{"formula": "rhombohedral B4SeS3", "sg": "R-3m, No. 166", "xc": "r2SCAN+rVV10", "unit cell volume (hexagonal axes) [Å³]": 689.8, "number of formula units Z": 6}
{"formula": "orthorhombic HfZrNb2N4", "sg": "Pmm2, No. 25", "xc": "DFT-PBEsol", "unit cell volume [Å³]": 87.81, "number of formula units Z": 1}
{"formula": "antiperovskite Fe3PdN", "xc": "BLYP", "unit cell volume [Å³]": 60.46, "number of formula units Z": 1, "volume per atom [Å³]": 12.09}
{"formula": "monoclinic RhSbAs", "sg": "P21/c, No. 14", "xc": "r2SCAN+rVV10", "unit cell volume [Å³]": 234.2, "number of formula units Z": 4, "volume per atom [Å³]": 19.52}
{"formula": "6H-cadmium iodide", "sg": "P3m1, No. 156", "xc": "SevenNet-l3i5+D3(BJ) (machine-learned potential)", "unit cell volume [Å³]": 319.5, "number of formula units Z": 3}
{"formula": "elpasolite Cs2NaVCl6", "xc": "DFT-PBE", "unit cell volume [Å³]": 1159, "number of atoms in the cell": 40}
{"formula": "tetragonal UCoGa5", "sg": "P4/mmm, No. 123", "xc": "PBEsol+SOC", "unit cell volume (7 atoms) [Å³]": 115.5}
{"formula": "alpha-SnO", "sg": "P4/nmm", "xc": "r2SCAN+rVV10", "unit cell volume [Å³]": 68.54, "number of atoms in the cell": 4}
{"formula": "orthorhombic CoNiFe", "sg": "Imm2, No. 44", "xc": "DFT-PBEsol", "unit cell volume [Å³]": 64.04, "number of formula units Z": 2}
{"formula": "monoclinic TlCuMnTeSe2", "sg": "P21/m, No. 11", "xc": "DFT-r2SCAN", "unit cell volume (Z = 2) [Å³]": 289.8}
{"formula": "BaAg5", "sg": "P6/mmm", "xc": "r2SCAN+rVV10", "unit cell volume (Z = 1) [Å³]": 133.0}
{"formula": "cubic GeS2 (germanium disulfide)", "sg": "Pa-3, No. 205", "xc": "RPBE+D3", "unit cell volume (12 atoms) [Å³]": 219.2}
{"formula": "LaAl3O6", "sg": "C2/c", "xc": "DFT-r2SCAN", "unit cell volume (Z = 4) [Å³]": 522.0, "volume per atom [Å³]": 13.05}
{"formula": "SrHN", "sg": "Cmcm", "xc": "TM", "unit cell volume (Z = 4) [Å³]": 177.9, "volume per atom [Å³]": 14.83}
{"formula": "Mg2GeSe4", "sg": "Pnma", "xc": "HSEsol", "unit cell volume (28 atoms) [Å³]": 655.2}
{"formula": "monoclinic Cu2Ag2In", "sg": "Cm, No. 8", "xc": "DFT-HSE06", "unit cell volume (Z = 2) [Å³]": 162.0}
{"formula": "3C-BaOsO3", "xc": "DFT-PBEsol", "unit cell volume (Z = 1) [Å³]": 63.30}
{"formula": "Co2Al3", "sg": "P-3m1", "xc": "MACE-MPA-0 (machine-learned potential)", "unit cell volume (5 atoms) [Å³]": 68.47}
{"formula": "tetragonal AgCu", "sg": "P4/nmm, No. 129", "xc": "PET-OMAD-S (machine-learned potential)", "unit cell volume [Å³]": 56.06, "number of atoms in the cell": 4}
{"formula": "orthorhombic Nb4B3C2", "sg": "Cmcm, No. 63", "xc": "DFT-r2SCAN", "unit cell volume [Å³]": 383.0, "number of formula units Z": 4}
{"formula": "monoclinic SnTiS2Se2", "sg": "C2, No. 5", "xc": "PET-OMAD-S (machine-learned potential)", "remark": "doubtful: it relaxed to a cell whose proportions differ from the given one's by over 8%", "unit cell volume [Å³]": 361.2, "number of formula units Z": 2}
{"formula": "tetragonal Ra2BaZrO5", "sg": "P4/mmm, No. 123", "xc": "DFT-r2SCAN", "unit cell volume (Z = 1) [Å³]": 170.0}
{"formula": "B2 rhodium aluminide", "xc": "DFT (LDA)", "unit cell volume (Z = 1) [Å³]": 25.74, "volume per atom [Å³]": 12.87}
{"formula": "tetragonal TiVCN", "sg": "P4mm, No. 99", "xc": "DFT-PBEsol", "unit cell volume [Å³]": 72.62, "number of atoms in the cell": 8, "volume per atom [Å³]": 9.078}